First-principles data

Compound  Space group  Method  E_above_hull [meV per atom]  Cohesive energy of the solid [eV per atom]  Density of states at the Fermi level [per eV per atom]  Bare linear specific-heat coefficient γb [mJ/(mol K²)]  ρ [g/cm^3]  ΔEf with SOC [eV per atom]
YbOsO3  Cmcm  r2SCAN  171  5.81  1.01  11.85  12.13  -2.093
NiCuAu4  C2/m  r2SCAN  89  3.64  0.36  5.16  16.11  0.054